monoclinic lead sulfide (space group P21/c, no. 14) by r2SCAN+rVV10 -> weighted surface energy γ̄ (Wulff shape) 0.33 J/m^2, fraction of the Wulff shape covered by the predominant {hkl} family 46 %, flatness of the Wulff construction 1.87, equilibrium crystal shape (ECS) elongation 1, Wulff shape sphericity Ψ 0.85, energy of formation for a particle 5 nanometres in size -0.556 eV/atom
3R-MoS2 (space group R3m) by r2SCAN+rVV10 -> energy separation between the two highest valence bands 2.19 eV